Simulation summary

- Cs3Li2Br3Cl2 (space group I4/mmm): hybrid DFT (HSE06) calculated minimum direct energy gap 5.75 eV, calculated E$_{g}$^SOC 5.56 eV, calculated SOC-corrected minimum direct gap 5.56 eV
- LiCdWF$_{8}$ (space group No. 82): r²SCAN+U Bader partial charge averaged over Li sites 0.92 e, Bader partial charge averaged over Cd sites 1.56 e, Bader partial charge averaged over W sites 3.19 e, Bader partial charge averaged over F sites -0.71 e